Computed values

According to vdW-DF3-opt2, rhombohedral Cs3NbSe3Te in R3m has a cell volume V (hexagonal axes, 24 atoms) of 956.3 Å³.

According to r²SCAN+rVV10, Li2Ag2Zn in R-3m has a conventional cell volume (hexagonal axes, 15 atoms) of 227.1 Å³.

According to PET-OMAD-S (machine-learned potential), rhombohedral Nb2Zr2C3 in R3m has a unit-cell volume (hexagonal axes) of 279.5 Å³, a number of atoms in the cell of 21 and a volume per atom of 13.31 Å³.

At the SevenNet-0 (machine-learned potential) level, InGa3P2Sb2 in R3m shows a volume of the conventional unit cell (hexagonal axes) of 640.0 Å³ and a number of formula units Z of 3.

At the optB86b-vdW level, B32 LiGa shows a cell volume V (16 atoms) of 239.6 Å³ and a volume per atom of 14.97 Å³.

At the MACE-MPA-0 (machine-learned potential) level, orthorhombic MgZn2S3 in Imm2 shows a volume of the unit cell (12 atoms) of 254.0 Å³.

According to r2SCAN, monoclinic SnSi2O6 in C2 has a unit cell volume (18 atoms) of 252.9 Å³ and a volume per atom of 14.05 Å³.

At the SCAN+rVV10 level, rhombohedral BaHfP2 in R-3m shows a unit-cell volume (hexagonal axes) of 289.3 Å³, a number of atoms in the cell of 12 and a volume per atom of 24.11 Å³.

At the PBEsol level, cubic InAl3Sb4 in P-43m shows a unit-cell volume of 244.3 Å³ and a number of formula units Z of 1.

At the LDA level, rhombohedral Hg4SnSeTe4 in R3m shows a volume of the conventional unit cell (hexagonal axes, 30 atoms) of 791.8 Å³.

According to PET-OMAD-S+D3(BJ) (machine-learned potential), monoclinic Sr6SSe3Te2 in C2/m has a volume of the unit cell (24 atoms) of 718.7 Å³.

At the HISS level, tetragonal BaIr2As2 in I4/mmm shows a conventional cell volume (10 atoms) of 210.6 Å³ and a volume per atom of 21.06 Å³.

According to SOGGA, Mn3ReAl2 in Amm2 has a unit cell volume (12 atoms) of 143.7 Å³.

According to HSE06, monoclinic lithium rubidium molybdate in Cc has a volume of the unit cell (Z = 4) of 530.0 Å³.

According to optB86b-vdW, BIBO (BIBO) has a unit cell volume (20 atoms) of 222.4 Å³.

According to r²SCAN+rVV10, HfZn3 in Pm-3m has a unit cell volume (Z = 1) of 63.08 Å³ and a volume per atom of 15.77 Å³.